DFT results

Within HSE06, Ag8Ge (I4/mmm) is found to have a formation enthalpy of 0.05 eV per atom.

Within r2SCAN with spin–orbit coupling, MnCo₃Zn₂ (#65) is found to have a spin-only magnetisation of 1.22 T.

HoBi₂O₄Br (#123) (T = 300 K) was studied in r2SCAN, where its median group velocity of heat-carrying phonons along the direction of highest thermal conductivity equals 1.9 km s⁻¹ and its τ_median of heat carriers along the axis of largest κ equals 17 ps.

Within r2SCAN+rVV10, amorphous H₇N₁₀Si₈₃ (ρ = 2.191 g/cm³) (remark: a learned potential made the glass; this method failed its lab check; its conductivities tend to be low) is found to have a harmonic Allen-Feldman heat conductivity at 300 K of 0.676 W/(m·K) and a thermal diffusivity α at 300 K of 0.407 mm²/s.

Within HSE06 with spin–orbit coupling, electrons in Be2Si2As3P (C2) is found to have a thermoelectric power at 300 K and a carrier density of 1e+18 cm⁻³ of -430 μV/K, a thermoelectric power at 300 K and a carrier density of 1e+19 cm⁻³ of -244 μV/K, a thermoelectric power at 300 K and a carrier density of 1e+20 cm⁻³ of -106 μV/K and a thermoelectric power at 300 K and a carrier density of 1e+21 cm⁻³ of -36 μV/K.

Within r2SCAN+U, GaMoO₃ (#15) is found to have a C11 of 231 GPa, a C12 of 179 GPa, a C13 of 101 GPa, a C22 of 219 GPa, a C23 of 93.6 GPa and a C33 of 196 GPa.

Within r2SCAN with HSE06 band edges, Al on Si's site in CaMg3SiN4 (I41/a) (remark: further charges may be stable) is found to have a luminescence band width at 300 K for capture of an electron by the defect with charge 0 of 0.52 eV.

Within r2SCAN, MoPtAl2 (P4/mmm) (-2% biaxial strain in the (001) plane) is found to have a lowest Γ-point phonon frequency excluding acoustic modes (imaginary reported as negative) of 117.2 cm⁻¹.